Computed values

formula, symmetry, case, method, remark, E_vac − E_CBM [eV]
monoclinic Sb6S2Se2Te5, "C2/m, No. 12", "two-dimensional (2D) nanosheet, 2 monolayers", HSE06+D3(BJ), doubtful: this k-mesh is coarse for a metal, 4.4
(100)-oriented monoclinic potassium europium palladium oxide KEuPdO3 surface, "C2/m, No. 12", "top layer O, then EuO, from the bulk band edges", DFT-r2SCAN, -, 3.1
(10-11)-oriented rhombohedral rubidium cadmium bromide Rb4CdBr6 surface, "R-3c, No. 167", "top layer a half layer of Cd, then Br, from the bulk band edges", r²SCAN+rVV10, -, 3.3
(001)-oriented ordered inverse spinel zinc orthotitanate surface, -, "top layer a half layer of Zn, then O, from the bulk band edges", DFT-HSE06, -, 3.1
(110)-oriented MgAlCrO4 spinel surface, "Imma, No. 74", "top layer a half layer of Mg, then AlCrO4, from the bulk band edges", r²SCAN+U, -, 1.7
(10-10)-oriented trigonal manganese tin vanadium fluoride MnSnVF6 surface, "P-31c, No. 163", "top layer Mn (out of MnV), then a half layer of F, a half layer of F, V (out of MnV) and Sn2F4, from the bulk band edges", DFT-HSE06, -, 2.1
(001)-oriented orthorhombic MgB2C2 surface, "Pnnm, No. 58", film thickness 5.5 Å, mBEEF, -, 3.7
(10-11)-oriented trigonal strontium nickel fluoride SrNi2F6 surface, "P-31m, No. 162", "top layer F, then F and Ni, from the bulk band edges", r²SCAN+U, -, 2.5
monoclinic barium indate (Ba2In2O5), "C2/c, No. 15", "(10-1) face, top layer Ba2O2, then In2O3, from the bulk band edges", DFT-HSE06, -, 1.9
monoclinic ordered HfS1.6Se0.4, "C2/m, No. 12", "two-dimensional (2D) nanosheet, 1L", HISS, -, 4.9
(001)-oriented tetragonal ordered Cd0.5Zn0.5SnAs2 surface, "I-4, No. 82", "top layer a half layer of As, then CdSn, from the bulk band edges", DFT-HSE06, -, 4.7
CaBi2O4, C2/c, "(11-1) surface, ending in O over Bi, BiO, 2 O, O and Bi, from the bulk band edges", DFT-r2SCAN, -, 2.6
Sr2GeO4, Fddd, "(001) surface, ending in 2 O over Sr2Ge, from the bulk band edges", DFT-HSE06, -, 2.0
Y4CrOS6, Pmn21, "(110) surface, ending in half a plane of Cr over 2 S, from the bulk band edges", DFT-HSE06, -, 2.9
(102)-oriented tetragonal ordered Mg0.5Cd0.25Zn0.25S surface, "I-42m, No. 121", "top layer Mg2CdZnS4, then Mg2CdZnS4, from the bulk band edges", DFT-r2SCAN, -, 3.7
(11-20)-oriented trigonal ordered Cd0.5Hg0.5S0.5Se0.5 surface, "P3m1, No. 156", film thickness 4.2 Å, DFT-r2SCAN, -, 3.9